| crystal | space group | system | theory | remark | result |
|---|---|---|---|---|---|
| tetragonal CuAl2 (101)/X1-La2SiO5 (10-1) interface | - | - | r2SCAN+rVV10 | this method failed a lab check: work of separation | work of separation 1.16 J/m² |
| CuAs | P63/mmc | - | r²SCAN | - | shear modulus 29.7 GPa; Young's modulus 81.9 GPa; Poisson ratio 0.38; density 7.28 g/cm³; hydrostatic bulk modulus 114 GPa; universal anisotropy index 0.62 |
| rhombohedral Ba2AmSbO6 | R-3 | - | r²SCAN | - | hole mass (in the ab plane) 2.9 m_e; hole mass (along c) 4.0 m_e |
| tetragonal palladium cadmium selenide Pd5CdSe | P4/mmm | - | r²SCAN | - | absorption of a small sphere in water (400 to 700 nm) 18 μm²/μm³; absorption of a small sphere in water (700 to 1350 nm) 3.3 μm²/μm³ |
| monoclinic dysprosium cobalt germanide Dy2CoGe2 | C2/m | - | r²SCAN | - | elastic constant (C11) 169 GPa; elastic constant (C12) 65.0 GPa; elastic constant (C13) 44.7 GPa; elastic constant (C22) 189 GPa; elastic constant (C23) 56.7 GPa; elastic constant (C33) 182 GPa |
| Ba3YMo2O9 | Cm | - | r2SCAN+U | - | energy of formation -2.9 eV/atom |
| hexagonal rubidium manganese hydride Rb3MnH8 | P63mc | - | r²SCAN | - | other spins edge below the valence band top 0.00 eV; other spins edge above the conduction band bottom 0.69 eV |
| wurtzite ZnS(10-10) surface | P63mc | - | r2SCAN+rVV10 | - | surface energy 0.6 J/m2 |
| tetragonal ordered Ba0.25Sr0.25Ca0.5O | P4/mmm | - | r2SCAN+D3(BJ)-ATM | doubtful | hole mass (harmonic mean over directions) 0.812 m_e |
| triclinic strontium cobalt rhodium oxide SrCoRhO6 | P1 | - | r2SCAN+U | - | elastic constant (C24) -1.2 GPa; elastic constant (C25) -17.6 GPa; elastic constant (C26) -3.3 GPa; elastic constant (C34) 0.6 GPa; elastic constant (C35) 0.2 GPa; elastic constant (C36) 0.7 GPa |
| tetragonal intermetallic SrLa2Zn3 | P4/mmm | - | r²SCAN | - | quadrupole coupling size (La) 15.8 MHz; highest NQR line (La) 3.39 MHz |
| monoclinic bismuth oxide Bi2O3 | P21/c | S_{O} center, Wyckoff 4e, x = 0.07, y = 0.13, z = 0.82 | r2SCAN with HSE06 band edges | further charges may be stable | transition level below conduction band (+4/+3) 3.29 eV; transition level above valence band (+3/+2) 0.81 eV; transition level below conduction band (+3/+2) 2.53 eV; transition level above valence band (+2/0) 0.89 eV; transition level below conduction band (+2/0) 2.45 eV |
| monoclinic Ba4TeI4(0 1 0) surface | C2/m | film 7.3 angstroms in thickness | WC | doubtful: it includes the strain energy of another functional's geometry | surface energy 0.4 J/m2 |
| tetragonal GeO2 (100)/orthorhombic LiB3O5 (100) interface | - | - | r2SCAN+rVV10 | - | work of separation 1.15 J/m²; shortest distance across 1.47 Å; interface dipole 0.89 eV |
| tetragonal strontium copper manganese germanide SrCuMnGe2 | I-4m2 | [001] axis strained uniaxially by +2% | PBEsol | - | net moment 0.7 μB/atom |
| BaBi2Mo4O16 | C2/c | - | r²SCAN | - | mean Bader basin volume (Ba) 24.8 Å³; mean Bader basin volume (Bi) 16.6 Å³; mean Bader basin volume (Mo) 10.0 Å³; mean Bader basin volume (O) 14.8 Å³ |
| hexagonal intermetallic RuNi2Cu | P-6m2 | - | PET-OMat-S (machine-learned potential) | - | bulk modulus 193 GPa |
| ScRhPt2 | P4/mmm | +2% uniaxial strain along [100], other dimensions held | HSE06 | - | density of states within about 0.2 eV of the Fermi level 0.624 states/eV per atom; mean Fermi velocity 5.460 10⁵ m/s; energy relative to the unstrained cell 6.137 meV/atom; uniaxial stress, positive in tension 6.234 GPa |
| cubic samarium aluminum carbide Sm3AlC | Pm-3m | - | r²SCAN | - | nearest neighbours (Sm–C) 2.51 Å; nearest neighbours (Sm–Al) 3.54 Å |
| hexagonal barium tantalum oxide BaTa2O6 | P63/mcm | - | r2SCAN, of the electrons alone, at long wavelengths | - | birefringence 0.235; refractive index 1.925 |
| rhombohedral intermetallic SrPdGa2(10-10) surface | R-3m | film 9.9 angstroms in thickness | PBEsol | - | work function 3.3 eV |
| monoclinic thallium cobalt vanadium sulfide TlCoVS3 | P21/m | - | r²SCAN | - | field gradient Vzz (Tl) 14.1 ×10²¹ V/m²; field gradient's asymmetry (Tl) 0.61; field gradient Vzz (Co) -4.40 ×10²¹ V/m²; field gradient's asymmetry (Co) 0.31; quadrupole coupling size (Co) 44.7 MHz; highest NQR line (Co) 9.49 MHz |
| AuRhF6 | C2/m | - | HSE06 | - | theoretical band gap 0.9 eV |
| SrPtSn3 | I4mm | - | PBEsol | without LO-TO splitting | top optical phonon 187 cm-1 |